According to DFT (PBEsol), GaCd<sub>2</sub>LiS<sub>4</sub> (I-42m, no. 121) has a wavenumber of the lowest-lying optical phonon at the Brillouin zone centre (negative if imaginary) of 65.54 1/cm, a direction-averaged optical dielectric constant of 5.566, a directionally averaged long-wavelength refractive index of 2.359 and an extraordinary minus ordinary refractive index of 0.040.

According to r²SCAN+rVV10, RbKZn$_{2}$Sb$_{2}$ (P$\bar{3}$m1) has a cell volume per atom of 31.6 Å^3/atom.

At the r²SCAN+U level, VNbLaO<sub>6</sub> (C2, no. 5) shows an E<sub>hull</sub> of 61 meV per atom and a density of 5.22 g/cc.

At the r2SCAN meta-GGA level, CuNiMg<sub>2</sub>Ge<sub>2</sub> (Ibam, no. 72) shows a NN Ni–Ge separation of 2.41 Å, a NN Cu–Ge separation of 2.48 Å and a NN Mg–Ge separation of 2.75 Å.

According to r²SCAN+rVV10, Bi2Sb2Te3Se3 (R3m) has a centroid of the Bi-projected phonon DOS of 72 1/cm, a centroid of the Sb-projected phonon DOS of 94 1/cm, a centroid of the Te-projected phonon DOS of 96 1/cm and a centroid of the Se-projected phonon DOS of 114 1/cm.

At the r2SCAN meta-GGA level, RhNi<sub>2</sub>Zr<sub>5</sub> (I4/mcm, no. 140) shows a Zr 4d projected DOS at the Fermi level (states/eV per Zr atom) of 1.30, a Ni 3d projected DOS at the Fermi level (states/eV per Ni atom) of 0.73 and a Rh 4d projected DOS at the Fermi level (states/eV per Rh atom) of 0.42.

According to r2SCAN meta-GGA, IrCaSi<sub>3</sub> (I4mm, no. 107) has an ε″ (interband, 0.5 eV) of 63, an ε″ (interband, 0.75 eV) of 56, an ε″ (interband, 1 eV) of 36, an ε″ (interband, 1.25 eV) of 30, an ε″ (interband, 1.5 eV) of 35 and an ε″ (interband, 2 eV) of 18.

At the PET-OMat-S (machine-learned potential) level, Sn<sub>3</sub>CuAu (P-1, no. 2) shows a cell volume per atom of 22.2 Å^3/atom.

At the HSE06 hybrid DFT level, Pd4Ag3Al (I4/mmm) shows a cell volume per atom of 15.7 Å^3/atom.

According to rev-vdW-DF2, CuKSe<sub>2</sub> (Pmmm, no. 47) has a cell volume per atom of 26.9 Å^3/atom.

At the r2SCAN meta-GGA level, La<sub>3</sub>Ba<sub>2</sub>Si<sub>7</sub> (P-62m, no. 189) shows an unscreened free-carrier plasma energy ħω_p of 2.09 eV, a minimum principal-axis bare plasma energy ħω_p,min of 1.12 eV, a ħω of the lowest plasmon of 12.39 eV, a fraction of incident sunlight absorbed by an opaque specimen of 51 %, a daylight transmittance of a 10 nm film of 26 % and a hyperbolic bandwidth of 0.00 eV.

At the r2SCAN meta-GGA level, Mo<sub>3</sub>Nb<sub>2</sub> (I4/mmm, no. 139) shows a single-crystal elastic constant C11 of 427 GPa, a single-crystal elastic constant C12 of 138 GPa, a single-crystal elastic constant C13 of 141 GPa, a single-crystal elastic constant C33 of 411 GPa, a single-crystal elastic constant C44 of 69.7 GPa and a single-crystal elastic constant C66 of 74.2 GPa.

At the r²SCAN+rVV10 level, C<sub>12</sub>H<sub>13</sub>CuN<sub>3</sub>O<sub>8</sub> (P-1, no. 2) shows a V<sub>zz</sub> at the Cu nucleus of -14.1 ×10²¹ V/m², a η<sub>Q</sub>(Cu) of 0.13, a magnitude of e²qQ/h at the Cu site of 74.9 MHz and a highest nuclear quadrupole resonance frequency of copper of 37.6 MHz.

According to HSE06 hybrid DFT, trirutile-type NiSb<sub>2</sub>O<sub>6</sub> (remark: with a line 99% as strong at 481 cm⁻¹) has a wavenumber of the most intense infrared band calculated with HSE06 of 669 1/cm.

According to r2SCAN meta-GGA, AuPt<sub>4</sub>Nb<sub>5</sub> (P4/mmm, no. 123) has a shear modulus G of 111 GPa, a Young modulus of 288 GPa, a Poisson's ratio of 0.30, a density of 14.6 g/cc, a bulk modulus of elasticity of 235 GPa and a Ranganathan–Ostoja-Starzewski anisotropy index of 0.99.

At the HSE06 hybrid DFT level, In<sub>2</sub>Zn<sub>5</sub>Te<sub>8</sub> (I-4m2, no. 119) shows a computed energy band gap of 1.49 eV.

At the r2SCAN meta-GGA level, Ca3Tl5 (Cmcm) shows a NN Ca–Tl separation of 3.20 Å and a Tl–Tl nearest-neighbor distance of 3.20 Å.

At the r²SCAN+rVV10 level, K<sub>2</sub>S<sub>2</sub> (P6<sub>3</sub>/mmc, no. 194) shows a computed smallest direct gap of 1.92 eV.

According to r²SCAN with HSE06 band edges, a S interstitial (S<sub>i</sub>) in hexagonal Y<sub>2</sub>O<sub>2</sub>S (remark: further charges may be stable) has a trap level E<sub>t</sub> − E<sub>v</sub> (0/2-) of 2.48 eV and a trap depth E<sub>c</sub> − E<sub>t</sub> (0/2-) of 1.66 eV.

According to r2SCAN meta-GGA, Nb<sub>2</sub>La<sub>5</sub>O<sub>12</sub> (C2/m, no. 12) has a spacing between the uppermost valence band and the next one of like spin of 2.30 eV.

At the HSE06 hybrid DFT level, Mo<sub>2</sub>CrS<sub>4</sub> (C2/c, no. 15) shows a m<sub>h</sub>* in the heaviest direction of 6.2 m_0, a hole DOS effective mass of 5.7 m_0 and an effective DOS N<sub>v</sub> (T = 300 K) of 3.4e+20 cm^-3.

At the r²SCAN+rVV10 with HSE06 band edges level, monoclinic Nb<sub>2</sub>Se<sub>3</sub>(10-1) on top of tetragonal SrCu<sub>2</sub>O<sub>2</sub>(100) (remark: this method failed a lab check: a barrier's change between two metals on one substrate) shows a Schottky barrier height for electrons of 2.17 eV and a Schottky barrier height for holes of 0.92 eV.

According to r2SCAN meta-GGA, YbGa5 (I4/mmm) has an Yb 5d orbital occupancy per atom of 1.8, a mean energy of the filled ytterbium 5d states measured from the Fermi level of -4.10 eV, an Yb 4f orbital occupancy per atom of 13.8, a mean energy of the filled ytterbium 4f states measured from the Fermi level of -0.49 eV, a Ga 4s orbital occupancy per atom of 1.0 and a mean energy of the filled gallium 4s states measured from the Fermi level of -7.01 eV.

At the r2SCAN meta-GGA level, Au<sub>3</sub>Pt<sub>4</sub> (R3, no. 146) shows a cell volume per atom of 16.2 Å^3/atom.